Calculated properties

We ran r²SCAN+rVV10 on Sc2OI3 in C2/m, No. 12 and found that its EFG Vzz (O) is 0.31 ×10²¹ V/m², its O-site field-gradient asymmetry parameter is 0.74, its magnitude of CQ(O) is 0.191 MHz and its max. NQR freq. (O) is 0.053 MHz.
We ran r²SCAN+rVV10 on Ag2Te2S in C2/m, No. 12 and found that its mean Ag on-site force constant is 55 N/m, its mean Te on-site force constant is 91 N/m and its mean S on-site force constant is 101 N/m.
We ran r²SCAN+rVV10 on the barium nickel bismuth nitride Ba2NiBiN in P4/mmm, No. 123 and found that its bare plasma frequency ωpl is 3.97 eV, its vF,rms is 6.92 ×10⁵ m/s, its ρ·λ is 23.2 ×10⁻¹⁶ Ω m², its min. plasma freq. is 0.89 eV, its largest principal plasma frequency is 6.77 eV and its ρλ product along the best axis is 8.11 ×10⁻¹⁶ Ω m².
When the silver ruthenium chloride AgRuCl6 in R-3, No. 148 is calculated with r²SCAN shifted to the HSE06 gap, the n∞ is 3.21, the ion-clamped dielectric constant is 10.3, the refractive index n (λ = 589 nm) is 2.07, the long-wavelength birefringence is 0.263, the birefringence at 589 nm is 0.481 and the threshold energy for direct absorption of 1 per micrometer is 1.06 eV.
We ran HSE06 on Fe2Sb3Se in Pm and found that its theoretical E_gap is 0.00 eV.
When a Mg-for-In substitution in In6TeO12 in R-3, No. 148 (in the growth that favours it most) is calculated with r²SCAN with HSE06 band edges, the defect formation energy of the +2 charge state for EF at the valence band edge is 0.41 eV, the defect formation energy of the +1 charge state for EF at the valence band edge is 1.18 eV, the defect formation energy of the 0 charge state for EF at the valence band edge is 2.09 eV and the defect formation energy of the -1 charge state for EF at the valence band edge is 3.10 eV.
We ran r²SCAN+SOC on RuCuZnSn intermetallic in F-43m, No. 216 and found that its theoretical E_gap is 0.00 eV.
We ran AM05 on the calcium palladium aluminum silicide CaPdAlSi2 in I-4m2, No. 119 and found that its softest optical mode frequency at q = 0 (negative if unstable) is 104.8 cm^-1.
We ran Stillinger-Weber (force field) on the cadmium mercury zinc sulfide CdHgZn6S8 in P3m1, No. 156 and found that its elastic tensor component C44 is 24.23 GPa, its Poisson's ratio (Hill) is 0.344, its polycrystalline longitudinal elastic wave velocity vl is 5.038 km/s, its S-wave velocity of the polycrystalline material is 2.459 km/s and its Debye temperature ΘD from the average sound velocity is 298.1 K.
When Ni3Mo2O8(TeO3) in C2/m is calculated with r²SCAN+U, the rms displacement of Te along the a axis at 298 K is 0.065 Å, the rms displacement u_rms of Te along [010] at T = 298 K is 0.076 Å, the u_rms,∥c(Te, 298 K) is 0.071 Å, the rms displacement of O along the a axis at 298 K is 0.087 Å, the rms displacement u_rms of O along [010] at T = 298 K is 0.086 Å and the u_rms,∥c(O, 298 K) is 0.090 Å.
We ran r2SCAN on a neutral In vacancy (next to 9 Ag and 3 In) in Ag5In4 intermetallic in P-1, No. 2 (36-atom cell) and found that its DOS near EF (about ±0.4 eV) is 0.320 states/eV per atom.
We ran HSE06 on Hf4Si2GeZn in P-6m2, No. 187 and found that its DOS near EF (about ±0.2 eV) is 0.469 states/eV per atom, its polycrystalline shear modulus in the Voigt-Reuss-Hill approximation is 33.74 GPa, its Hill-averaged Young's modulus is 91.64 GPa, its elastic tensor component C11 is 124.7 GPa, its elastic tensor component C12 is 92.97 GPa and its elastic tensor component C13 is 94.12 GPa.